First-principles data

orthorhombic V<sub>3</sub>O<sub>5</sub>F [Pmn2<sub>1</sub>] | r2SCAN+U | shear modulus μ: 93 GPa | E: 239 GPa